DFT results

Formula  Space group  Method  Result
GaAlLa$_2$O$_6$  C2/m  DFT (PBE)  conventional cell volume 233.1 Å³; number of formula units Z 2
BaRh2Sb  R-3m  DFT (PBEsol)  volume of the conventional unit cell (hexagonal axes, 12 atoms) 287.0 Å³
Al$_4$Mg$_8$La  I4/mmm  r2SCAN meta-GGA  unit cell volume 558.5 Å³; number of formula units Z 2
NaS  R3m  HSE06 hybrid DFT  conventional cell volume (hexagonal axes, 12 atoms) 273.2 Å³; volume per atom 22.76 Å³
NbTaAl$_2$Sr$_4$O$_{12}$  I4/mmm  SevenNet-0 (machine-learned potential)  cell volume 497.4 Å³; number of atoms in the cell 40; volume per atom 12.44 Å³
IrFe$_7$  P4/mmm  PET-OMat-S (machine-learned potential)  unit-cell volume (Z = 1) 97.22 Å³
Ni$_2$CoGe$_6$  I4/mmm  SevenNet-0 (machine-learned potential)  unit cell volume (18 atoms) 279.9 Å³
Ti2SSe2Te  P3m1  r2SCAN+rVV10  volume of the unit cell 136.1 Å³; number of formula units Z 1